First-principles data

Mo5Ta3 (space group Fmmm) by GGA-PBEsol (remark: without LO-TO splitting) -> ω_max(Γ) 248 cm⁻¹
Hf4AsPTe4 (space group C2/m) by HSE06+D3(BJ) -> average volume per atom 23 Å3/atom
full-Heusler SnMnNi2 by MS2 -> a-axis length 5.971 angstrom [experimental value: a = 6.053 Å (L21, 298 K)]
Ga4Sc5 (space group C2/m) by r²SCAN -> reflectivity for light of wavelength 450 nm 41 %, reflectivity for light of wavelength 550 nm 45 %, reflectivity for light of wavelength 633 nm 51 %, reflectivity for light of wavelength 650 nm 54 %
BiKTe2 (space group R-3m) by r2SCAN+rVV10 -> root-mean-square displacement of K along one axis at 298 K 0.149 angstrom, root-mean-square displacement of Bi along one axis at 298 K 0.124 angstrom, root-mean-square displacement of Te along one axis at 298 K 0.118 angstrom
PrPmO4 (space group Cm) by r²SCAN (remark: 4f levels left out) -> hull distance 3 meV/atom, density 6.62 g/cm³
Zn5Cu (space group P-62m) by r²SCAN -> electronic DOS at the Fermi energy 0.16 per eV per atom
ordered Mg0.125Zn0.875O (space group Cm), Mg 2p core electrons, reference: magnesium, in space group 194 by r²SCAN -> binding energy relative to the valence band maximum 48.03 eV, core-level shift (CLS) -1.47 eV, initial-state contribution to the binding energy shift -3.57 eV, screening contribution to ΔEB 2.10 eV
ThBa3Te7 (space group Imm2), temperature: 300, carriers: electrons, doping: 19 by r²SCAN -> calculated Eg^SOC 0.32 eV
NpTl8Se6 (space group R-3) by r2SCAN+rVV10 -> magnitude of the spin contribution to the neptunium magnetic moment in the presence of SOC 2.94 μ_B
AuPtY2 (space group Fm-3m) by r²SCAN -> calculated energy band gap 0.0 eV
KZnBr3·2H2O (space group P2_1/c) by r²SCAN -> main component Vzz of the EFG tensor at K -0.86 ×10²¹ V/m², K-site field-gradient asymmetry parameter 0.93, size of the K NMR quadrupolar coupling CQ 1.26 MHz, highest pure quadrupole resonance frequency of potassium 0.714 MHz, main component Vzz of the EFG tensor at Zn 1.56 ×10²¹ V/m², Zn-site field-gradient asymmetry parameter 1